Formula; Space group; System; Theory; Remark; Result
triclinic YZrIrO6; P-1; -; DFT-r2SCAN; the magnetic order is undecided; "maximum atomic magnetic moment μ_max 0.85 Bohr magnetons; saturation magnetisation μ_0M_s 0.01 T; unsigned degree of spin polarisation at EF 10 %"
AgAlP2O7; P21/c; -; DFT-r2SCAN; -; "m*h (13° off [10−1]) 14 mₑ; m*h (3° off [101]) 37 mₑ; hole effective mass along the b axis 44 mₑ"
alpha-MnMoO4; C2/m; temperature: 300; Boltzmann equation in PET-OMat, on a structure that the potential relaxed and DFT didn't; without scattering by spins; "average κL at 300 K (MLIP, BTE) 1.33 W m⁻¹ K⁻¹; largest eigenvalue of the κl tensor at 300 K (MLIP + BTE) 1.37 W m⁻¹ K⁻¹; smallest principal value of the MLIP-based BTE lattice thermal conductivity tensor at 300 K 1.28 W m⁻¹ K⁻¹; anisotropy factor κ_lat(max)/κ_lat(min) at T = 300 K from the BTE with MLIP force constants 1.07; average isotopically pure lattice thermal conductivity at 300 K (BTE, machine-learning potential) 1.33 W m⁻¹ K⁻¹; BTE-calculated a-axis lattice thermal conductivity κL at T = 300 K using a machine learning potential (MLP) 1.37 W m⁻¹ K⁻¹"
trigonal Zn5N3; P-3m1; -; DFT-r2SCAN; -; mean atomic volume 13.2 A^3/atom
cubic TiMoNiAl; F-43m; -; PET-OMat-S (machine-learned potential); -; "isotropic aggregate VP 5.771 km/s; vt (polycrystal) 2.766 km/s; elastic-constant Debye temperature TD 382.3 K"
TmMoO4; C2/c; -; r2SCAN+U; -; energy separation to the next valence band of the same spin 0.01 eV
monoclinic Ag2Cr2SnS6; C2/m; -; DFT-r2SCAN; -; density ρ 4.26 g/cm^3
Mg2Ag2Au; C2/m; -; DFT-r2SCAN; -; "reflectance at a wavelength of 450 nm 71 %; reflectance at a wavelength of 550 nm 68 %; reflectance at a wavelength of 633 nm 74 %; reflectance at a wavelength of 650 nm 76 %"
Ga5In3Sb8; P3m1; -; MACE-MPA-0 (machine-learned potential); -; incompressibility 45 GPa
trigonal SrAg2TeSe; P3m1; -; r2SCAN+rVV10 and r2SCAN; -; "effective e33 along the optimum direction 0.19 C m⁻²; maximum d33 over all directions 6.6 pC/N; maximum shear piezoelectric charge constant 12.6 pC/N; magnitude of the hydrostatic piezoelectric coefficient dh 1.8 pC/N; largest longitudinal piezoelectric voltage constant 53.6 mV m/N; maximum thickness-mode electromechanical coupling coefficient k_t² 0.4 %"
tetragonal V4GaGe; P4/mmm; +1% (001) biaxial strain; AM05; -; "density of states within about 0.2 eV of the Fermi energy 0.797 states/eV per atom; strain energy per atom 2.755 meV atom⁻¹; mean in-plane stress (negative in compression) 3.335 GPa"
monoclinic Na2PdP2O7; C2/c; -; DFT-r2SCAN; -; "average phonon frequency of the Na atoms 195 cm⁻¹; average phonon frequency of the Pd atoms 185 cm⁻¹; average phonon frequency of the P atoms 633 cm⁻¹; average phonon frequency of the O atoms 524 cm⁻¹"
tetragonal RhIrPt2; P4mm; -; DFT-r2SCAN; -; "C11 487 GPa; C12 185 GPa; C13 226 GPa; C33 417 GPa; C44 125 GPa; C66 114 GPa"
cubic Li3Tl; Fm-3m; Sn dopant on a Tl site, sublattice concentration 1/8; DFT-r2SCAN; -; a 6.630 Å
LaNiPdAl; R3m; -; DFT-r2SCAN; -; "average Bader volume of La 22.8 Å³; average Bader volume of Ni 20.3 Å³; average Bader volume of Pd 25.1 Å³; average Bader volume of Al 10.7 Å³"
Ti3TaSn2C2; P3m1; -; DFT-r2SCAN; -; "tantalum electric field gradient (Vzz) 7.17 ×10²¹ V/m²; EFG asymmetry (Ta) 0.00; magnitude of CQ(Ta) 550 MHz; highest nuclear quadrupole resonance frequency of tantalum 118 MHz"